Calculated properties

[rVV10] TiSn3SSe7 [Pm], As substitutional on Se (site 3 of 7), sublattice concentration 1/14 (remark: doubtful: it relaxed to a cell whose proportions differ from the given one's by over 8%): density of states within about 0.4 eV of the Fermi energy = 0.439 states/eV per atom
[r2SCAN] Zr4AgZn3 [P4/mmm]: calculated band gap = 0.00 eV
[r2SCAN] Sr2Fe3O5 [Cmmm], ↑↓↑↓ spin stacking of (100) planes: net spin moment = 0.00 μB per atom
[HSE06] Na2U2SiO8F2 [I41/amd]: calculated Eg (direct) = 4.23 eV, calculated Eg^SOC = 3.87 eV, calculated smallest direct gap including spin–orbit coupling (SOC) = 3.87 eV
[r2SCAN] Ca3BN3 [P4/mmm], 600 K: phonon frequency below which 50% of the heat is carried = 112 1/cm, phonon frequency below which 90% of the heat is carried = 270 1/cm
[r²SCAN+rVV10] rubidium cadmium bromide [Pnma], 300 K: lattice thermal conductivity = 0.67 W/m-K, isotopically pure κph = 0.67 W/m-K, κL at 100 nm grain size = 0.59 W/m-K, thermal diffusivity due to phonons = 0.50 mm²/s, ρc_v = 1.32 MJ/(m³ K), specific-heat-weighted anharmonic phonon linewidth in percent of frequency = 5.6
[r2SCAN] VO2F [P1]: average atomic basin volume of vanadium from Bader analysis = 6.5 Å^3, average atomic basin volume of oxygen from Bader analysis = 14.4 Å^3, average atomic basin volume of fluorine from Bader analysis = 13.2 Å^3
[r2SCAN] ZrRu on top of Si(100): interfacial energy = 0.36 J/m²
[r2SCAN] YMgAlS4 [Imma]: E above hull = 63 meV/atom, energy of cohesion = 4.77 eV/atom, crystallographic density Dx = 2.97 g/cm^3
[r2SCAN] CsMgPdF6 [Imma]: magnitude of the Mg quadrupole coupling constant = 10.5 MHz, highest Mg NQR frequency = 3.13 MHz
[r²SCAN with HSE06 band edges] clinoenstatite (magnesium metasilicate) [P21/c], vacancy on the Mg sublattice, at (0.24, 0.01, 0.46) on a 4e lattice site: no. of unpaired electrons for defect charge -1 = 1, no. of unpaired electrons for defect charge -2 = 0.00
[r2SCAN] Si13C12N [R3]: optical transmission window width above the lowest-energy plasmon = 1.71 eV, width of the hyperbolic energy window = 0.00 eV, chroma C* = 11, CIELAB lightness = 43, a* = -2, b* value = -11
[AK13] NaYLuF7 [Amm2]: calculated band gap = 7.88 eV
[r2SCAN] chromium diboride [P63/mmc]: bulk resistivity times mean free path along the axis where the product is largest = 16.1 ×10⁻¹⁶ Ω m²
[r²SCAN + spin-orbit coupling] SrInAs [Pnma], electrons (remark: The undoped crystal's own electrons and holes change the coefficient by 10 μV/K or more up to 10²⁰ per cm³ at 300 K, up to 10²¹ at 600 K and up to 10²¹ at 900 K, and the second set's often at heavier doping and lower temperature too. Those values hang on the overlap, and on giving electrons and holes the same relaxation time. r2SCAN can close a real gap. HSE06 gives these bands no gap): max. power factor/τ (T = 300 K) = 3.8 ×10¹⁰ W/(m K² s), max. power factor/τ (T = 600 K) = 11 ×10¹⁰ W/(m K² s), max. power factor/τ (T = 900 K) = 16 ×10¹⁰ W/(m K² s)
[PBEsol] Cs2H2SSe [Pm]: atomic volume = 31.0 Å^3/atom
[r2SCAN] Mn4P6ON12 [I-43m]: Curie–Weiss temperature = -334 K
[r2SCAN] VCr2Si [Ama2]: stiffness coefficient c11 = 453 GPa, stiffness coefficient c12 = 80.6 GPa, stiffness coefficient c13 = 79.9 GPa, stiffness coefficient c22 = 396 GPa, stiffness coefficient c23 = 104 GPa, stiffness coefficient c33 = 400 GPa
[vdW-DF3-opt1] La2RhSn4 [Amm2]: calculated band gap = 0.00 eV
[r²SCAN+rVV10] tetragonal Hf3Te2(001)/rhombohedral Zr3O(10-11): work of separation = 1.45 J/m², shortest distance across the interface = 2.70 angstrom, ΔΦ (Hf3Te2 relative to Zr3O) = 0.856 eV
[r²SCAN+rVV10] SnSc2Te4 [R-3m]: lowest q = 0 optical phonon frequency ν_opt (minus sign if imaginary) = 41.98 1/cm
[r²SCAN with HSE06 band edges] KSrCoH6 [F-43m], antisite Sr on the K sublattice, in equilibrium with the host's decomposition products (remark: further charges may be stable): formation energy E_f of the defect with charge +1 for a Fermi level at the top of the valence band = -3.92 eV
[r²SCAN+rVV10] K3Pr3ZrS8 [R-3m]: effective hole mass parallel to the ab plane = 0.69 m0, hole effective mass along c = 7.0 m0
[PET-OMat-S (machine-learned potential)] Y8ON [C2], +1.5% biaxial strain in the (010) plane: atomic volume = 29.3 Å^3/atom
[r2SCAN] Hf3MnCo8 [R3m]: crystallographic density Dx = 11.1 g/cm^3
[HSEsol] Mg3Cd4Zn8SnSe16 [P-4m2]: net spin moment = 0.00 μB per atom
[r²SCAN with HSE06 band edges] yavapaiite-type BaGe(PO4)2 (remark: only lower bounds): depth of the n-type pinning level below EC = 1.82 eV
[r2SCAN] ZrNbAg [P4/nmm]: imaginary part of the dielectric constant due to interband transitions at 0.5 eV = 47, imaginary part of the dielectric constant due to interband transitions at 0.75 eV = 35, imaginary part of the dielectric constant due to interband transitions at 1 eV = 30, imaginary part of the dielectric constant due to interband transitions at 1.25 eV = 27, imaginary part of the dielectric constant due to interband transitions at 1.5 eV = 27, imaginary part of the dielectric constant due to interband transitions at 2 eV = 27
[r²SCAN+rVV10] Tl3Pb2NpSe6 [C2/m]: mh at 18° to the (100) plane normal = 1.2 m0, effective hole mass along a direction tilted 18° from the c axis = 1.4 m0, hole effective mass along b = 2.4 m0
[r²SCAN+rVV10] RbLi3Hg4Br12 [R32]: magnitude of the Li quadrupole coupling constant = 0.012 MHz, highest Li NQR frequency = 0.006 MHz
[r2SCAN] Pd6Ag5Sb [Immm]: N_4d(EF) of Pd in states/(eV·Pd atom) = 0.21, N_4d(EF) of Ag in states/(eV·Ag atom) = 0.053, N_5s(EF) of Sb in states/(eV·Sb atom) = 0.074, N_5p(EF) of Sb in states/(eV·Sb atom) = 0.47
[r2SCAN] Gd2SiO4Te [Pbcm]: max. atomic-sphere spin moment ms = 6.91 Bohr magnetons, energy difference E_non-AM − EAM between the most stable non-altermagnetic and altermagnetic orders = -0.6 meV per magnetic atom